{"compound": "Sr2Pd4Sn3Si", "space_group": "P-4m2", "method": "r²SCAN", "hull distance [meV/atom]": 57, "cohesive energy [eV per atom]": 4.14, "electronic density of states at the Fermi level N(E_F) [per eV per atom]": 0.45, "bare linear specific-heat coefficient γ_b [mJ/(mol K²)]": 10.6, "density ρ [g/cm3]": 7.37, "SOC-corrected formation energy [eV per atom]": -0.693}
{"compound": "Ta4Co4Si7", "space_group": "I4/mmm", "method": "r²SCAN", "hull distance [meV/atom]": 0.0, "cohesive energy [eV per atom]": 6.14, "electronic density of states at the Fermi level N(E_F) [per eV per atom]": 0.43, "bare linear specific-heat coefficient γ_b [mJ/(mol K²)]": 15.2, "density ρ [g/cm3]": 10.04, "SOC-corrected formation energy [eV per atom]": -0.582}
{"compound": "RuRhPt2", "space_group": "Cm", "method": "r²SCAN", "hull distance [meV/atom]": 28, "cohesive energy [eV per atom]": 5.78, "electronic density of states at the Fermi level N(E_F) [per eV per atom]": 1.03, "bare linear specific-heat coefficient γ_b [mJ/(mol K²)]": 9.72, "density ρ [g/cm3]": 17.1, "SOC-corrected formation energy [eV per atom]": -0.009}
{"compound": "NaCeAu2P2", "space_group": "P-3m1", "method": "r²SCAN", "hull distance [meV/atom]": 0.0, "cohesive energy [eV per atom]": 3.96, "electronic density of states at the Fermi level N(E_F) [per eV per atom]": 0.07, "bare linear specific-heat coefficient γ_b [mJ/(mol K²)]": 0.96, "density ρ [g/cm3]": 8.11, "SOC-corrected formation energy [eV per atom]": -0.857}
{"compound": "Eu2(AsO4)(CO3)", "space_group": "P-1", "method": "r²SCAN", "hull distance [meV/atom]": 0.0, "cohesive energy [eV per atom]": 5.57, "electronic density of states at the Fermi level N(E_F) [per eV per atom]": 0.93, "bare linear specific-heat coefficient γ_b [mJ/(mol K²)]": 24.1, "density ρ [g/cm3]": 5.89}
{"compound": "YScAsTe", "space_group": "R3m", "method": "r²SCAN+rVV10", "hull distance [meV/atom]": 64, "cohesive energy [eV per atom]": 5.14, "electronic density of states at the Fermi level N(E_F) [per eV per atom]": 0.53, "bare linear specific-heat coefficient γ_b [mJ/(mol K²)]": 5.04, "density ρ [g/cm3]": 5.66, "SOC-corrected formation energy [eV per atom]": -1.610}
{"compound": "LaNbPO", "space_group": "P4/nmm", "method": "r²SCAN", "hull distance [meV/atom]": 65, "cohesive energy [eV per atom]": 6.34, "electronic density of states at the Fermi level N(E_F) [per eV per atom]": 0.47, "bare linear specific-heat coefficient γ_b [mJ/(mol K²)]": 4.40, "density ρ [g/cm3]": 6.11}
{"compound": "CsNp2F8", "space_group": "C2/m", "method": "r²SCAN+U", "hull distance [meV/atom]": 12, "electronic density of states at the Fermi level N(E_F) [per eV per atom]": 0.77, "bare linear specific-heat coefficient γ_b [mJ/(mol K²)]": 19.9, "density ρ [g/cm3]": 6.89, "DOS(E_F) (with SOC) [per eV per atom]": 0.83}
{"compound": "HfCo4In", "space_group": "F-43m", "method": "r²SCAN", "hull distance [meV/atom]": 39, "cohesive energy [eV per atom]": 4.77, "electronic density of states at the Fermi level N(E_F) [per eV per atom]": 1.40, "bare linear specific-heat coefficient γ_b [mJ/(mol K²)]": 19.74, "density ρ [g/cm3]": 10.62, "SOC-corrected formation energy [eV per atom]": -0.165}
{"compound": "Sc4GeTe2Se", "space_group": "P2/m", "method": "r²SCAN", "hull distance [meV/atom]": 6, "cohesive energy [eV per atom]": 4.79, "electronic density of states at the Fermi level N(E_F) [per eV per atom]": 0.44, "bare linear specific-heat coefficient γ_b [mJ/(mol K²)]": 8.32, "density ρ [g/cm3]": 5.27, "SOC-corrected formation energy [eV per atom]": -1.402}
{"compound": "HfTi2Ni3PdAs4", "space_group": "Pm", "method": "r²SCAN", "hull distance [meV/atom]": 20, "cohesive energy [eV per atom]": 4.88, "electronic density of states at the Fermi level N(E_F) [per eV per atom]": 0.18, "bare linear specific-heat coefficient γ_b [mJ/(mol K²)]": 4.7, "density ρ [g/cm3]": 8.39, "SOC-corrected formation energy [eV per atom]": -0.765}
{"compound": "TaFeGa", "space_group": "P-62m", "method": "r²SCAN", "hull distance [meV/atom]": 121, "cohesive energy [eV per atom]": 5.29, "electronic density of states at the Fermi level N(E_F) [per eV per atom]": 0.42, "bare linear specific-heat coefficient γ_b [mJ/(mol K²)]": 3.00, "density ρ [g/cm3]": 11.93, "SOC-corrected formation energy [eV per atom]": -0.138}